Simulation summary

With r2SCAN, we obtain for Ti2Pt2NiCuAl2 (space group P-4m2) (at 10 GPa) an average volume per atom of 13.4 Å3/atom. Calculations on Cr3CoAs4 (space group No. 10) with r²SCAN + SOC yield an orbital magnetic moment of cobalt with spins along the b axis of 0.046 μ_B. Calculations on holes in the valence band of Ag2TiO3 (space group No. 15) with HSE06 + SOC yield a largest ratio of power factor to scattering time at 300 K of 7.9 ×10¹⁰ W/(m K² s). Calculations on the point defect V_Al in CuAlSnSe4 (space group No. 82) with HSE06 (remark: further charges may be stable) yield a (-3/-2) level relative to the valence band maximum of 1.34 eV and a (-3/-2) level's depth below the conduction band minimum of 0.25 eV. With HSE06, we obtain for the (311) surface of Sm2SCl4 (space group C2/c) (ending in half a plane of Cl over half a plane of Cl and SCl, from the bulk band edges) (remark: 4f levels left out) an E_vac − E_CBM of 3.12 eV. With r²SCAN+rVV10, we obtain for P42/mnm MoO2(100) on Pm-3m ScRh3(111) a work of separation W_sep of 2.98 J/m², a shortest interatomic distance across the interface of 2.08 Å and a work function of MoO2 minus that of ScRh3 of 1.86 eV. With r2SCAN, we obtain for a (100)-oriented Ca3Ir3Zn surface (space group No. 63) (Ca3Ir3Zn-terminated, with Ca3Ir3Zn beneath) a surface energy of 1.22 J/m². With r2SCAN, we obtain for gamma-MoC (space group No. 187) ((0001) biaxial strain, ε = +1%) a frequency of the lowest Γ-point optical mode (negative values denote imaginary frequencies) of 506.4 cm⁻¹. Calculations on Ru2ZnAl3 (space group P4/mmm) with r2SCAN yield a plasma frequency ωp of 5.07 eV, a root mean square (RMS) electron velocity on the Fermi surface of 7.59 ×10⁵ m/s, a ρ0λ product of 14.9 ×10⁻¹⁶ Ω m², a plasma frequency along the direction where it is lowest of 4.11 eV, a ħω_p (max) of 5.49 eV and a resistivity scaling figure of merit ρλ for the best axis of 12.8 ×10⁻¹⁶ Ω m². With r²SCAN+rVV10, we obtain for Rb2SrThSe4 (space group No. 10) a mean Bader atomic volume of rubidium of 29.3 Å3, a mean Bader atomic volume of strontium of 19.5 Å3, a mean Bader atomic volume of thorium of 22.6 Å3 and a mean Bader atomic volume of selenium of 41.7 Å3. Calculations on SrHfP2 (space group No. 160) with r2SCAN yield a Hf quadrupolar coupling magnitude of 453 MHz and a Hf NQR frequency ν_NQR (highest line) of 97.0 MHz. Calculations on CuFeO3 (space group R-3) with r²SCAN+U yield a site magnetic moment (max.) of 3.82 μ_B, a magnetisation μ0M of 0.72 T and an energy gain of the FM state over the most stable alternative spin configuration of -255 meV per magnetic atom.